DFT results

| Formula | Symmetry | Method | Average distance from Al to its 6 nearest neighbors [Å] | Average distance from In to its 6 nearest neighbors [Å] |
|---|---|---|---|---|
| Cu₃AlIn₂O₆ | #12 | PBEsol | 1.935 | 2.180 |